Computed values

formula; symmetry; system; theory; remark; result
HfO2; Pca21, #29; substitutional aluminum on the hafnium site adjacent to substitutional tantalum on the hafnium site; DFT-r2SCAN; -; "(2+/+) defect level above the top of the valence band -0.21 eV; (+/0) defect level above the top of the valence band 0.22 eV; acceptor ionization energy (0/-) 4.27 eV; (-/2-) defect level above the top of the valence band 4.49 eV"
W2MoSe2S4; P-6m2, #187; sulfur-site vacancy, Wyckoff position 2h (1/3, 2/3, 0.41); r²SCAN+rVV10 with HSE06 band edges; further charges may be stable; "acceptor ionization energy (0/-) 1.20 eV; (0/-) defect level below the bottom of the conduction band 0.28 eV; (-/2-) defect level above the top of the valence band 1.32 eV; (-/2-) defect level below the bottom of the conduction band 0.16 eV"
Mg3Nb2O8; Cmce; Nb on Mg's site, site 4a at 0 0 0; DD-RSH-CAM; -; "(2-/3-) defect level above the top of the valence band 6.94 eV; (2-/3-) defect level below the bottom of the conduction band 1.01 eV"
Ca2LaNbO6; R3, #146; substitutional fluorine on the oxygen site, 9b (0.07, 0.67, 0.28); r²SCAN with HSE06 band edges; further charges may be stable; (+/0) defect level above the top of the valence band 4.27 eV
BiScS3; P21/m, #11; substitutional magnesium on the scandium site; DFT-HSE06; -; "acceptor ionization energy (0/-) 0.01 eV; (0/-) defect level below the bottom of the conduction band 1.80 eV"
ZnInAlO4; Cmcm, #63; substitutional scandium on the zinc site; DFT-HSE06; -; "(+/0) defect level above the top of the valence band 3.30 eV; donor ionization energy (+/0) 0.03 eV"
SbP5O14; Pnma, #62; hydrogen interstitial defect; DFT-HSE06; -; "(+/-) defect level above the top of the valence band 3.83 eV; (+/-) defect level below the bottom of the conduction band 2.49 eV"
zinc-blende SiGe; -; substitutional phosphorus on the germanium site adjacent to substitutional antimony on the silicon site, ordered alloy structure; DFT-r2SCAN; -; (+/0) defect level above the top of the valence band 0.45 eV
Mg3V2O8; R-3m; Li on Mg's site; r²SCAN with HSE06 band edges; further charges may be stable; "acceptor ionization energy (0/-) 1.02 eV; (0/-) defect level below the bottom of the conduction band 3.96 eV"
GeSi2O6; C2/c, #15; germanium interstitial; r²SCAN with HSE06 band edges; further charges may be stable; "(2+/0) defect level above the top of the valence band 2.90 eV; (2+/0) defect level below the bottom of the conduction band 3.73 eV"
CdZnSe2; I-42d, #122; substitutional fluorine on the selenium site; r²SCAN+rVV10 with HSE06 band edges; -; "(+/-) defect level above the top of the valence band 1.58 eV; (+/-) defect level below the bottom of the conduction band 0.32 eV"
fluoborite (Mg3(BO3)F3); -; substitutional chlorine on the oxygen site; r²SCAN with HSE06 band edges; -; "(+/-) defect level above the top of the valence band 5.45 eV; (+/-) defect level below the bottom of the conduction band 2.14 eV"
BiInSe3; R3m, #160; hydrogen interstitial defect; r²SCAN+rVV10 with HSE06 band edges; -; "(+/0) defect level above the top of the valence band 1.22 eV; donor ionization energy (+/0) 0.00 eV"
PdB2O4; I-42d, #122; substitutional erbium on the palladium site, at (0, 0, 0), Wyckoff 4a; DFT-HSE06; "further charges may be stable; 4f levels left out"; "(+/0) defect level above the top of the valence band 2.45 eV; donor ionization energy (+/0) 0.48 eV"
In2GeSe; I-42d; Ge on Se's site; r²SCAN+rVV10 with HSE06 band edges; -; "acceptor ionization energy (0/-) 0.29 eV; (0/-) defect level below the bottom of the conduction band 0.19 eV"
Cu2CdSnSe3S; Cm; F on Se's site, site 4b at 0.14 0.25 0.77; DFT-HSE06; -; "(+/0) defect level above the top of the valence band 0.74 eV; donor ionization energy (+/0) 0.00 eV"
Li5ReO6; C2/m, #12; hydrogen interstitial defect; r²SCAN with HSE06 band edges; further charges may be stable; "(+/0) defect level above the top of the valence band 2.58 eV; donor ionization energy (+/0) 1.02 eV"
K2Ca6Si4O15; P2/c, #13; oxygen interstitial; r²SCAN with HSE06 band edges; -; "(2+/+) defect level above the top of the valence band 0.67 eV; (2+/+) defect level below the bottom of the conduction band 5.99 eV; (+/0) defect level above the top of the valence band 0.98 eV; donor ionization energy (+/0) 5.68 eV; (0/2-) defect level above the top of the valence band 2.70 eV; (0/2-) defect level below the bottom of the conduction band 3.96 eV"
NaLi3SiO4; I41/a, #88; lithium-site vacancy, at (0.0, 0.39, 0.32), Wyckoff 16f; DFT-HSE06; further charges may be stable; "acceptor ionization energy (0/-) 0.84 eV; (0/-) defect level below the bottom of the conduction band 5.64 eV"
NaRhZrO4; Imma, #74; substitutional aluminum on the zirconium site; r²SCAN with HSE06 band edges; further charges may be stable; "acceptor ionization energy (0/-) 0.60 eV; (0/-) defect level below the bottom of the conduction band 2.48 eV"
TeSe5; C2, #5; substitutional oxygen on the selenium site, direct coordinates 0.11 0.62 0.82, Wyckoff symbol 4c; DFT-HSE06; -; "(0/2-) defect level above the top of the valence band 0.91 eV; (0/2-) defect level below the bottom of the conduction band 0.47 eV"
O3-NaRhO2; -; sodium-on-rhodium antisite defect; DFT-HSE06; -; "(+/0) defect level above the top of the valence band 0.64 eV; donor ionization energy (+/0) 2.58 eV; acceptor ionization energy (0/-) 0.91 eV; (0/-) defect level below the bottom of the conduction band 2.31 eV; (-/2-) defect level above the top of the valence band 1.44 eV; (-/2-) defect level below the bottom of the conduction band 1.78 eV"
Sr6Sc2Al4O15; C2, #5; aluminum-site vacancy, direct coordinates 0.19 0.04 0.76, Wyckoff symbol 4c; DFT-HSE06; further charges may be stable; "(3+/+) defect level above the top of the valence band 1.16 eV; (3+/+) defect level below the bottom of the conduction band 4.62 eV; (+/-) defect level above the top of the valence band 1.88 eV; (+/-) defect level below the bottom of the conduction band 3.89 eV; (-/3-) defect level above the top of the valence band 2.00 eV; (-/3-) defect level below the bottom of the conduction band 3.77 eV"
wurtzite ZnO; P63mc; Cl on O's site next to a vacancy of O; DFT-r2SCAN; -; (3+/+) defect level above the top of the valence band 0.26 eV